Calculated properties

Compound, Space group, Method, Result
tetragonal In2AgLiTe4, "I-4, No. 82", PET-OMAD-S (machine-learned potential), unit cell volume (16 atoms) 523.0 Å³; volume per atom 32.69 Å³
rhombohedral MoBa3O6, "R-3, No. 148", PET-OMat-S (machine-learned potential), unit cell volume (hexagonal axes) 1142 Å³; number of atoms in the cell 60